DFT results

Task: estimate the r2SCAN result for trigonal Ba1 Ge1 O6 Pt1 in P312, no. 149.
Answer: rms displacement at 298 K (Ba, c) 0.078 Å, rms displacement at 298 K (Ba, perpendicular to c) 0.106 Å, rms displacement at 298 K (Pt, c) 0.075 Å, rms displacement at 298 K (Pt, perpendicular to c) 0.064 Å, rms displacement at 298 K (Ge, c) 0.088 Å and rms displacement at 298 K (Ge, perpendicular to c) 0.070 Å

Task: estimate the r2SCAN result for monoclinic C1 K3 O8 V1 in Cm, no. 8.
Answer: rms displacement at 298 K (C, a) 0.113 Å, rms displacement at 298 K (C, b) 0.119 Å, rms displacement at 298 K (C, c) 0.118 Å, rms displacement at 298 K (O, a) 0.142 Å, rms displacement at 298 K (O, b) 0.145 Å and rms displacement at 298 K (O, c) 0.138 Å

Q: What does r2SCAN+U give for monoclinic Fe2 K4 O5 in P21/c, no. 14?
A: The rms displacement at 298 K (K, a) is 0.134 Å, the rms displacement at 298 K (K, b) is 0.129 Å, the rms displacement at 298 K (K, c) is 0.118 Å, the rms displacement at 298 K (Fe, a) is 0.090 Å, the rms displacement at 298 K (Fe, b) is 0.081 Å and the rms displacement at 298 K (Fe, c) is 0.078 Å.

Task: estimate the r2SCAN+rVV10 result for monoclinic ordered Zr0.5Ti0.5S2 in P2/m, no. 10.
Answer: rms displacement at 298 K (Zr, a) 0.096 Å, rms displacement at 298 K (Zr, b) 0.075 Å, rms displacement at 298 K (Zr, c) 0.132 Å, rms displacement at 298 K (Ti, a) 0.098 Å, rms displacement at 298 K (Ti, b) 0.121 Å and rms displacement at 298 K (Ti, c) 0.147 Å

Q: What does r2SCAN+rVV10 give for C2H10CdCl4N2 in P21/c?
A: The rms displacement at 298 K (Cl, a) is 0.161 Å, the rms displacement at 298 K (Cl, b) is 0.167 Å and the rms displacement at 298 K (Cl, c) is 0.168 Å.

Q: What does r2SCAN+rVV10 give for Cu2HgSnSe4 in Pmn21?
A: The rms displacement at 298 K (Sn, a) is 0.113 Å, the rms displacement at 298 K (Sn, b) is 0.112 Å, the rms displacement at 298 K (Sn, c) is 0.106 Å, the rms displacement at 298 K (Se, a) is 0.119 Å, the rms displacement at 298 K (Se, b) is 0.121 Å and the rms displacement at 298 K (Se, c) is 0.113 Å.

Q: What does r2SCAN give for Mg2Sn3O8 in P63mc?
A: The rms displacement at 298 K (Mg, c) is 0.084 Å, the rms displacement at 298 K (Mg, perpendicular to c) is 0.075 Å, the rms displacement at 298 K (Sn, c) is 0.079 Å, the rms displacement at 298 K (Sn, perpendicular to c) is 0.054 Å, the rms displacement at 298 K (O, c) is 0.085 Å and the rms displacement at 298 K (O, perpendicular to c) is 0.072 Å.

Task: estimate the r2SCAN+rVV10 result for trigonal Ag2 As2 Ba1 Ca1 in P-3m1, no. 164.
Answer: rms displacement at 298 K (Ba, c) 0.097 Å, rms displacement at 298 K (Ba, perpendicular to c) 0.101 Å, rms displacement at 298 K (Ca, c) 0.099 Å, rms displacement at 298 K (Ca, perpendicular to c) 0.113 Å, rms displacement at 298 K (Ag, c) 0.150 Å and rms displacement at 298 K (Ag, perpendicular to c) 0.100 Å

Task: estimate the r2SCAN result for LaZnPO in P4/nmm.
Answer: rms displacement at 298 K (O, c) 0.095 Å and rms displacement at 298 K (O, perpendicular to c) 0.077 Å

Task: estimate the r2SCAN result for monoclinic La5 Nb2 O12 in C2/m, no. 12.
Answer: rms displacement at 298 K (O, a) 0.085 Å, rms displacement at 298 K (O, b) 0.084 Å and rms displacement at 298 K (O, c) 0.086 Å

Task: estimate the r2SCAN+U result for tetragonal Cr1 Mo1 O6 Ti1 in P42nm, no. 102.
Answer: rms displacement at 298 K (Cr, c) 0.052 Å, rms displacement at 298 K (Cr, perpendicular to c) 0.056 Å, rms displacement at 298 K (Ti, c) 0.076 Å, rms displacement at 298 K (Ti, perpendicular to c) 0.080 Å, rms displacement at 298 K (Mo, c) 0.059 Å and rms displacement at 298 K (Mo, perpendicular to c) 0.065 Å

Task: estimate the r2SCAN+U result for NaCo(SO4)F·2H2O in P21/m.
Answer: rms displacement at 298 K (H, a) 0.189 Å, rms displacement at 298 K (H, b) 0.179 Å, rms displacement at 298 K (H, c) 0.165 Å, rms displacement at 298 K (S, a) 0.094 Å, rms displacement at 298 K (S, b) 0.101 Å and rms displacement at 298 K (S, c) 0.085 Å

Q: What does r2SCAN give for tetragonal Pd1 Sn3 Sr1 in I4mm, no. 107?
A: The rms displacement at 298 K (Sr, c) is 0.141 Å, the rms displacement at 298 K (Sr, perpendicular to c) is 0.132 Å, the rms displacement at 298 K (Pd, c) is 0.111 Å, the rms displacement at 298 K (Pd, perpendicular to c) is 0.111 Å, the rms displacement at 298 K (Sn, c) is 0.115 Å and the rms displacement at 298 K (Sn, perpendicular to c) is 0.111 Å.

Q: What does r2SCAN give for monoclinic Ca5 S6 Sr1 in C2/m, no. 12?
A: The rms displacement at 298 K (Sr, a) is 0.086 Å, the rms displacement at 298 K (Sr, b) is 0.086 Å, the rms displacement at 298 K (Sr, c) is 0.086 Å, the rms displacement at 298 K (Ca, a) is 0.091 Å, the rms displacement at 298 K (Ca, b) is 0.091 Å and the rms displacement at 298 K (Ca, c) is 0.091 Å.

Task: estimate the r2SCAN+U result for monoclinic B2 Co1 O4 in C2/c, no. 15.
Answer: rms displacement at 298 K (O, a) 0.064 Å, rms displacement at 298 K (O, b) 0.063 Å and rms displacement at 298 K (O, c) 0.059 Å

Task: estimate the r2SCAN result for tetragonal Ba1 Cu2 F2 S2 Sr1 in P4mm, no. 99.
Answer: rms displacement at 298 K (Ba, c) 0.093 Å, rms displacement at 298 K (Ba, perpendicular to c) 0.086 Å, rms displacement at 298 K (Sr, c) 0.092 Å, rms displacement at 298 K (Sr, perpendicular to c) 0.091 Å, rms displacement at 298 K (Cu, c) 0.130 Å and rms displacement at 298 K (Cu, perpendicular to c) 0.158 Å

Task: estimate the r2SCAN result for 3R-CaSi2 in R-3m.
Answer: rms displacement at 298 K (Ca, c) 0.081 Å, rms displacement at 298 K (Ca, perpendicular to c) 0.095 Å, rms displacement at 298 K (Si, c) 0.082 Å and rms displacement at 298 K (Si, perpendicular to c) 0.082 Å

Task: estimate the r2SCAN result for Sr(N3)2 in Fddd.
Answer: rms displacement at 298 K (Sr, a) 0.095 Å, rms displacement at 298 K (Sr, b) 0.095 Å, rms displacement at 298 K (Sr, c) 0.116 Å, rms displacement at 298 K (N, a) 0.117 Å, rms displacement at 298 K (N, b) 0.127 Å and rms displacement at 298 K (N, c) 0.151 Å

Q: What does r2SCAN give for tetragonal Al4 Ba1 F4 O16 Sr11 in P422, no. 89?
A: The rms displacement at 298 K (O, c) is 0.083 Å, the rms displacement at 298 K (O, perpendicular to c) is 0.105 Å, the rms displacement at 298 K (F, c) is 0.139 Å and the rms displacement at 298 K (F, perpendicular to c) is 0.085 Å.

Task: estimate the r2SCAN result for tetragonal F3 K1 O1 Te1 in P42/n, no. 86.
Answer: rms displacement at 298 K (K, c) 0.140 Å, rms displacement at 298 K (K, perpendicular to c) 0.180 Å, rms displacement at 298 K (Te, c) 0.125 Å, rms displacement at 298 K (Te, perpendicular to c) 0.116 Å, rms displacement at 298 K (O, c) 0.117 Å and rms displacement at 298 K (O, perpendicular to c) 0.146 Å

Task: estimate the r2SCAN result for orthorhombic Al1 K2 Na1 O3 in Cmme, no. 67.
Answer: rms displacement at 298 K (Al, a) 0.069 Å, rms displacement at 298 K (Al, b) 0.078 Å, rms displacement at 298 K (Al, c) 0.069 Å, rms displacement at 298 K (O, a) 0.103 Å, rms displacement at 298 K (O, b) 0.100 Å and rms displacement at 298 K (O, c) 0.096 Å

Q: What does r2SCAN give for VSbO4 in P21/c?
A: The rms displacement at 298 K (O, a) is 0.070 Å, the rms displacement at 298 K (O, b) is 0.074 Å and the rms displacement at 298 K (O, c) is 0.070 Å.

Task: estimate the r2SCAN+U result for monoclinic Ba2 La1 Mo1 O6 in P21/c, no. 14.
Answer: rms displacement at 298 K (Ba, a) 0.100 Å, rms displacement at 298 K (Ba, b) 0.105 Å, rms displacement at 298 K (Ba, c) 0.099 Å, rms displacement at 298 K (La, a) 0.074 Å, rms displacement at 298 K (La, b) 0.072 Å and rms displacement at 298 K (La, c) 0.076 Å

Q: What does r2SCAN+U give for monoclinic F4 K1 Mn1 in P21/c, no. 14?
A: The rms displacement at 298 K (F, a) is 0.128 Å, the rms displacement at 298 K (F, b) is 0.138 Å and the rms displacement at 298 K (F, c) is 0.134 Å.

Task: estimate the r2SCAN result for LiPd in P-6m2.
Answer: rms displacement at 298 K (Li, c) 0.116 Å, rms displacement at 298 K (Li, perpendicular to c) 0.129 Å, rms displacement at 298 K (Pd, c) 0.095 Å and rms displacement at 298 K (Pd, perpendicular to c) 0.082 Å

Q: What does r2SCAN give for Ag3GeSe2S2 in C2?
A: The rms displacement at 298 K (Se, a) is 0.153 Å, the rms displacement at 298 K (Se, b) is 0.146 Å, the rms displacement at 298 K (Se, c) is 0.146 Å, the rms displacement at 298 K (S, a) is 0.140 Å, the rms displacement at 298 K (S, b) is 0.145 Å and the rms displacement at 298 K (S, c) is 0.143 Å.

Q: What does r2SCAN give for rhombohedral Cd1 S1 Se1 Zn1 in R3m, no. 160?
A: The rms displacement at 298 K (Cd, c) is 0.127 Å, the rms displacement at 298 K (Cd, perpendicular to c) is 0.144 Å, the rms displacement at 298 K (Zn, c) is 0.118 Å, the rms displacement at 298 K (Zn, perpendicular to c) is 0.122 Å, the rms displacement at 298 K (Se, c) is 0.107 Å and the rms displacement at 298 K (Se, perpendicular to c) is 0.127 Å.

Task: estimate the r2SCAN+rVV10 result for trigonal Ba1 Cd2 P2 in P-3m1, no. 164.
Answer: rms displacement at 298 K (Ba, c) 0.096 Å, rms displacement at 298 K (Ba, perpendicular to c) 0.092 Å, rms displacement at 298 K (Cd, c) 0.104 Å, rms displacement at 298 K (Cd, perpendicular to c) 0.104 Å, rms displacement at 298 K (P, c) 0.094 Å and rms displacement at 298 K (P, perpendicular to c) 0.088 Å

Task: estimate the r2SCAN+rVV10 result for Mg3Si2O5(OH)4 in P63cm.
Answer: rms displacement at 298 K (Mg, c) 0.094 Å, rms displacement at 298 K (Mg, perpendicular to c) 0.074 Å, rms displacement at 298 K (H, c) 0.109 Å, rms displacement at 298 K (H, perpendicular to c) 0.186 Å, rms displacement at 298 K (Si, c) 0.072 Å and rms displacement at 298 K (Si, perpendicular to c) 0.065 Å

Q: What does r2SCAN+rVV10 give for monoclinic S1 Se5 Sr6 in C2/m, no. 12?
A: The rms displacement at 298 K (Sr, a) is 0.096 Å, the rms displacement at 298 K (Sr, b) is 0.096 Å, the rms displacement at 298 K (Sr, c) is 0.096 Å, the rms displacement at 298 K (Se, a) is 0.095 Å, the rms displacement at 298 K (Se, b) is 0.095 Å and the rms displacement at 298 K (Se, c) is 0.095 Å.

Q: What does r2SCAN give for orthorhombic Ge1 N4 Sn1 Zn2 in Pmn21, no. 31?
A: The rms displacement at 298 K (Zn, a) is 0.074 Å, the rms displacement at 298 K (Zn, b) is 0.070 Å, the rms displacement at 298 K (Zn, c) is 0.073 Å, the rms displacement at 298 K (Sn, a) is 0.059 Å, the rms displacement at 298 K (Sn, b) is 0.062 Å and the rms displacement at 298 K (Sn, c) is 0.062 Å.

Task: estimate the r2SCAN result for Pb4Cu(SO4)2(OH)6 in P-1.
Answer: rms displacement at 298 K (O, a) 0.144 Å, rms displacement at 298 K (O, b) 0.134 Å and rms displacement at 298 K (O, c) 0.130 Å